Task: estimate the r²SCAN+rVV10 result for nickel zirconium telluride (Ni2ZrTe3) [P2_1/m].
Answer: geometric thickness of one layer (without vdW radii) 3.82 Å, repeat distance per layer in the bulk 6.68 Å and shortest distance between atoms in adjacent layers 3.84 Å

Q: What does r²SCAN+U+rVV10 give for manganese fluoride (MnF4) [P2_1/c]?
A: The geometric thickness of one layer (without vdW radii) is 4.27 Å, the repeat distance per layer in the bulk is 5.30 Å and the shortest distance between atoms in adjacent layers is 2.82 Å.

Task: estimate the r²SCAN+rVV10 result for Mg2GeSe4 [I-42m].
Answer: geometric thickness of one layer (without vdW radii) 2.63 Å, strain ε of the layer when freed from the bulk -2.4 %, repeat distance per layer in the bulk 4.44 Å and shortest distance between atoms in adjacent layers 3.77 Å